Calculated properties

With r²SCAN, we obtain for Zr2GaN (P63/mmc) a plasma frequency of 3.93 eV, a Fermi-surface rms average of v$_{F}$ of 5.36 ×10⁵ m/s, a resistivity–mean free path product (ρλ) of 18.0 ×10⁻¹⁶ Ω m², a lowest free-carrier plasma energy of 3.42 eV, a highest plasma frequency ω$_{p}$ in any direction of 4.16 eV and a resistivity–mean free path product along the best axis of 17.2 ×10⁻¹⁶ Ω m².

Calculations on dizirconium carbide (11$\bar{2}$0) (R$\bar{3}$m, rhombohedral) (thickness t = 8.3 Å) with r2SCAN+rVV10 yield a mean density of states in a window of roughly ±0.2 eV centred on E$_{F}$ of 0.770 states/eV per atom.

With r2SCAN+rVV10, we obtain for Bi$_{3}$Ba$_{4}$KO (I4/mcm, tetragonal) a u$_{rms}$ of O along c at 298 K of 0.110 angstrom and an rms thermal displacement of O atoms normal to the c axis at 298 K of 0.127 angstrom.

Calculations on Ca$_{3}$Te$_{2}$Se (Immm, orthorhombic) (T/K = 300) with r2SCAN+rVV10 yield an intragranular κ$_{lat}$ along the a axis (grain size 100 nm) of 3.8 W/(m·K), a phonon thermal conductivity in the b direction inside one 100 nm grain of 4.8 W/(m·K) and a c-axis κ$_{ph}$ within one 100 nm crystallite of 3.2 W/(m·K).

With r2SCAN+U, we obtain for InFe$_{2}$O$_{4}$ (Cm, monoclinic) an electron DOS mass m$_{de}$ of 0.97 m0, an effective DOS N$_{c}$ (T = 300 K) of 2.4e+19 cm^-3, a CB1–CB2 separation within the CBM spin channel of 0.16 eV, a valence-band hole effective mass of 5.7 m0, a hole density-of-states effective mass of 6.6 m0 and an effective density of states in the valence band at 300 K of 4.3e+20 cm^-3.

Calculations on Ni$_{2}$CaH$_{6}$ (P6/mmm, hexagonal) with r²SCAN yield an interband part of Im ε(ω) at a photon energy of 3 eV of 3.1 and an interband part of Im ε(ω) at a photon energy of 5 eV of 4.0.

With HSEsol, we obtain for AlCuAgSc (F$\bar{4}$3m, cubic) (remark: without LO-TO splitting) a highest Γ-point phonon frequency of 265 1/cm.

With r²SCAN, we obtain for Mg5Pd2 (P63/mmc) a volume-normalized absorption cross section of a small nanosphere in water (400–700 nm) of 20 μm²/μm³ and a volume-normalized absorption cross section of a small nanosphere in water (700–1350 nm) of 3.0 μm²/μm³.

Calculations on MnMg$_{3}$O$_{4}$ (Pm$\bar{3}$m, cubic) with HSE yield a calculated minimum direct band gap of 3.74 eV.

Calculations on La2TaIr3 (R-3m) with r²SCAN yield a position of the reflectivity dip of 400 nm and a reflectivity at the dip wavelength of 47 %.

Calculations on HgZn$_{3}$Mg$_{4}$As$_{4}$ (P1, triclinic) with MACE-MPA-0 (machine-learned potential) (remark: doubtful: it relaxed to a cell whose proportions differ from the given one's by over 8%) yield a lowest optical phonon frequency at Γ (imaginary shown as negative) of 35.62 1/cm.

With r2SCAN with spin–orbit coupling, we obtain for holes in barium zinc pyrovanadate (P2$_{1}$/c, monoclinic) (remark: The holes are so heavy that they may hop rather than move in bands, which the calculation assumes) an absolute Seebeck coefficient S(T = 300 K) at doping level N = 1e+18 cm⁻³ of 698 μV K⁻¹, an absolute Seebeck coefficient S(T = 300 K) at doping level N = 1e+19 cm⁻³ of 500 μV K⁻¹, an absolute Seebeck coefficient S(T = 300 K) at doping level N = 1e+20 cm⁻³ of 302 μV K⁻¹ and an absolute Seebeck coefficient S(T = 300 K) at doping level N = 1e+21 cm⁻³ of 104 μV K⁻¹.

Calculations on Cr$_{5}$NaSe$_{8}$ (C2/m, monoclinic) with r²SCAN yield an energy above the ground-state hull of 15 meV/atom, a cohesion energy of 3.66 eV/atom and a ρ of 5.05 g/cm^3.

Calculations on IrAu15Al32 (Im-3m) with r²SCAN yield a V/N of 18.0 Å^3/atom.

With r2SCAN+rVV10, we obtain for NiAl(110)/Si$_{3}$N$_{4}$(10$\bar{1}$0) (β-silicon nitride structure) (remark: this method failed its lab check) a work of separation of 1.82 J/m², an effective work of adhesion min(W$_{sep}$, 2γ_metal) of 1.82 J/m² and a contact angle of 95 degrees.

Calculations on a NbCr$_{2}$/6H-SiC(000$\bar{1}$) stack with r²SCAN yield an interface energy E$_{int}$ of 1.98 J/m².

With r²SCAN, we obtain for a TaGe$_{2}$/InGaP$_{2}$(110) stack an interface energy E$_{int}$ of 1.01 J/m².

With r²SCAN, we obtain for Ta$_{3}$LuO$_{9}$ (Pnma, orthorhombic) (T/K = 300) a lattice thermal conductivity (k$_{L}$) of 4.1 W/(m·K), a phonon thermal conductivity of the isotopically pure crystal of 4.1 W/(m·K), a lattice thermal conductivity at a grain size of 100 nm of 3.2 W/(m·K), a thermal diffusivity α (lattice only) of 1.5 mm²/s, an isochoric volumetric heat capacity of 2.70 MJ/(m³ K) and a heat-capacity-weighted mean anharmonic linewidth relative to frequency (%) of 2.4.

With dielectric-dependent PBE0, we obtain for amorphous Sm0.9Ga0.1O1.5 on GaN (remark: a learned potential made the glass; 4f levels left out) a calculated band-gap energy of the gate insulator of 5.302 eV.

Calculations on an oxygen-on-bismuth substitution (O$_{Bi}$) in Bi$_{2}$Mg$_{2}$Sr (P$\bar{3}$m1, trigonal) with r2SCAN+rVV10 with HSE06 band edges yield a luminescence band width at 300 K for capture of a hole by the defect with charge 0 of 0.30 eV.

With r2SCAN+rVV10, we obtain for AlInP$_{2}$(112) [zincblende (110)] grown on AlGaAs$_{2}$(100) [zincblende (110)], lattice match 3 a work of separation of 2.02 J/m², a minimum distance across the interface of 2.36 angstrom and an interfacial dipole of -0.02 eV.

With r2SCAN+rVV10 with HSE06 band edges, we obtain for a potassium-on-barium substitution (K$_{Ba}$) in Ba$_{4}$SeS$_{3}$ (Cmmm, orthorhombic) (4g (0.24, 0, 0), in the defect's most favourable growth limit) (remark: further charges may be stable) a defect formation energy E^f for a mid-gap Fermi level of -0.04 eV.

With r²SCAN, we obtain for Au$_{2}$Ca$_{3}$Ge$_{3}$ (Cmcm, orthorhombic) a formation energy of -0.75 eV/atom.

Calculations on C$_{30}$H$_{26}$F$_{8}$N$_{4}$O$_{2}$ (P$\bar{1}$, triclinic) with r2SCAN+rVV10 yield a mean Bader charge on carbon atoms of 0.26 e, a mean Bader charge on hydrogen atoms of 0.13 e, a mean Bader charge on oxygen atoms of -1.20 e, a mean Bader charge on nitrogen atoms of -0.82 e and a mean Bader charge on fluorine atoms of -0.68 e.